Simulation summary

- a-SiO<sub>2</sub>/(Eu,Lu)O<sub>x</sub>/a-HfO<sub>2</sub> (Eu:Lu = 50:50 in the interlayer): r2SCAN (remark: a learned potential made the glass) change in threshold voltage -0.348 V, additional thickness 2.57 angstrom, energy per cation relative to the crystalline oxide 0.013 eV
- amorphous SiO2/largely crystalline HfO2 with an oxide layer of 50% Ga and 50% Sn, at 3.6×10¹⁴ cations/cm²: r2SCAN (remark: a learned potential made the glass; this method failed its lab check) change in threshold voltage 0.028 V, additional thickness 1.285 angstrom, energy per cation relative to the crystalline oxide 0.639 eV